Computed values

MgNbNi2 [P4/mmm] by r2SCAN => unit cell volume 55.40 Å³, number of formula units Z 1
Sn₂ZnO₂Cl₂ [C2/m] by HSE06 => unit cell volume (14 atoms) 294.2 Å³
LiAlTi₂O₆ [Pmm2] by PET-OMAD-S (machine-learned potential) => unit cell volume (10 atoms) 121.9 Å³
SrCuGa [P6̄m2] by r2SCAN => unit cell volume (Z = 1) 71.13 Å³